Computed values

| Crystal | Symmetry | Case | Theory | Result |
|---|---|---|---|---|
| α-SrAl₂O₄ | - | oxygen self-interstitial (Oᵢ) | the study of a defect (r2SCAN, against HSE06's band edges) | defect's formation energy in mid-gap, under the growth that favours it 2.16 eV; interstitial's formation energy in mid-gap, from its element 1.06 eV |
| ZrO₂ | Pca2₁, orthorhombic | copper in an interstitial position (Cuᵢ) | the study of a defect (r2SCAN, against HSE06's band edges) | defect's formation energy in mid-gap, under the growth that favours it 3.08 eV; mid-gap cost of interstitial Cu from its element 3.08 eV |
| half-Heusler TiPtSn | F-43m | interstitial Pt | the study of a defect (r2SCAN, against HSE06's band edges) | defect's formation energy in mid-gap, under the growth that favours it 1.92 eV; interstitial's formation energy in mid-gap, from its element 1.23 eV |
| Cu6Zn3Sn3Se4S8 | Cm | interstitial Co | the study of a defect (r2SCAN, against HSE06's band edges) | defect's formation energy in mid-gap, under the growth that favours it 2.00 eV; interstitial's formation energy in mid-gap, from its element 1.75 eV |